Computed values

At the r²SCAN+U, scaled to measurement level, MgZrF6 (R-3) shows a photoluminescence (PL) emission energy of divalent manganese from r2SCAN with a Hubbard U correction of 2.10 eV.
According to DFT (r2SCAN), tetragonal Sn2YBa (P4/mmm) has a mean Ba Bader volume of 30.1 Å³, a mean Y Bader volume of 18.1 Å³ and a mean Sn Bader volume of 40.1 Å³.
According to r²SCAN+rVV10, Tl3MnSn2Te6 (C2/m) has a net spin moment of 0.33 μB per atom.
According to r²SCAN+rVV10, C7H5NO4 (P-1) has a ⟨q_Bader⟩(C) of 0.28 e, a ⟨q_Bader⟩(H) of 0.22 e, a ⟨q_Bader⟩(O) of -0.86 e and a ⟨q_Bader⟩(N) of 0.40 e.
According to DFT (r2SCAN), ScFeGa (C2/m) has an average volume per atom of 16.6 Å³/atom.
According to DFT-PBEsol, rhombohedral manganese(III) sulfide (R-3c) ((0001) plane strained biaxially by -1.5%) has a net spin moment of 0.00 μB per atom.
At the r²SCAN+rVV10 shifted to the HSE06 gap level, C16H16O4S (P-1) shows a static refractive index n(0) of 1.96, an ε∞ of 3.84, an index of refraction at 589 nm of 2.15, a long-wavelength birefringence of 0.731, an optical anisotropy Δn (589 nm) of 1.048 and an Abbe number of 4.7.
At the PET-MAD-S 1.6 (machine-learned potential) level, tetragonal AuIn3Sb4 (P4/mmm) shows a min. optical phonon freq. at Γ (imag. as negative) of 15.98 cm-1.
According to r²SCAN+rVV10, monoclinic Ba6AsP2O (P21/c) has a net spin moment of 0.10 μB per atom.
According to r²SCAN+rVV10, SrSmCuTe3 (Cmcm) has a Sr-site Vzz of -2.69 ×10²¹ V/m², a ηQ(Sr) of 0.43, a magnitude of the Sr quadrupole coupling constant of 19.9 MHz, a position of the highest-frequency peak in the strontium NQR spectrum of 3.26 MHz, a Cu-site Vzz of 0.62 ×10²¹ V/m² and a ηQ(Cu) of 0.87.
According to r²SCAN+rVV10, rhombohedral AgSr2Si (R3m) has a spectral reflectance R(λ) at 450 nm of 42 %, a spectral reflectance R(λ) at 550 nm of 41 %, a spectral reflectance R(λ) at 633 nm of 37 % and a spectral reflectance R(λ) at 650 nm of 37 %.
According to hybrid DFT (HSE06), Ca migration by the interstitial mechanism in GeO2 (P3121) (α-quartz, charge +2) has a migration barrier along [0 0 1] of 0.32 eV.
At the DFT (r2SCAN) level, orthorhombic In2Au4Pd (Cmmm) shows a 5p orbital population per In atom (occupied states) of 2.1 and a DOS-weighted average of E − EF over occupied In 5p states of -4.01 eV.
At the DFT (LDA) level, a neutral Hf vacancy (site 2 of 4) in Hf4SSe5Te2 (P3m1) (36-atom cell) shows a near-Fermi-level density of states (DOS, window half-width ≈ 0.4 eV) of 0.172 states/eV per atom.
According to r²SCAN+rVV10, tetragonal Bi2CuSr (P4/nmm) has a Drude plasma frequency of 4.35 eV, an rms band velocity at the Fermi level of 6.39 ×10⁵ m/s, a ρ0 × λ of 18.7 ×10⁻¹⁶ Ω m², a minimum plasma frequency of 2.26 eV, a plasma frequency along the direction where it is highest of 5.08 eV and a ρ0λ along the best axis of 14.2 ×10⁻¹⁶ Ω m².
According to DFT (r2SCAN), V4Ru5Ge (P4/mmm) has a g(EF) of 0.87 per eV per atom.
At the r²SCAN+rVV10 with HSE06 band edges level, CsBr(100) (Pm-3m) covered by Ti3O(0001) (P-31c) (remark: this method failed a lab check: a barrier's change between two metals on one substrate) shows a barrier height ΦBn of 1.32 eV and a barrier height ΦBp of 4.25 eV.
At the hybrid DFT (HSE06) level, a tellurium-site vacancy in orthorhombic BaTeS3 (Pnma) shows a (2-/4-) level relative to the valence band maximum of 2.28 eV and a (2-/4-) level's depth below the conduction band minimum of 0.40 eV.
According to DD-RSH-CAM with spin-orbit coupling, Mg2HgSe3 (Cc) has a computed E_gap of 2.71 eV.
According to DFT (r2SCAN), tetragonal Pd12TaMg3 (P4/mmm) has a spectral reflectance R(λ) at 450 nm of 55 %, a spectral reflectance R(λ) at 550 nm of 62 %, a spectral reflectance R(λ) at 633 nm of 64 % and a spectral reflectance R(λ) at 650 nm of 64 %.
According to DFT (r2SCAN), tetragonal RhCaGeSi2 (I4mm) has an imaginary part of the dielectric constant due to interband transitions at 3 eV of 13 and an imaginary part of the dielectric constant due to interband transitions at 5 eV of 7.4.
At the DFT (r2SCAN) level, monoclinic GaAgCa (C2/m) shows a C11 of 84.4 GPa, a C12 of 36.9 GPa, a C13 of 41.2 GPa, a C22 of 121 GPa, a C23 of 28.5 GPa and a C33 of 93.7 GPa.
According to DFT (r2SCAN), trigonal ordered Zr0.75Ti0.25Zn2 (P3m1) has a g(EF) of 0.47 per eV per atom.
According to r²SCAN shifted to the HSE06 gap, Cu5PSe4Cl2 (Amm2) has a static refractive index n(0) of 2.87, an ε∞ of 8.22, an index of refraction at 589 nm of 3.53, a long-wavelength birefringence of 0.106, an optical anisotropy Δn (589 nm) of 0.215 and an energy at which direct absorption first reaches 1 per micrometre of 1.92 eV.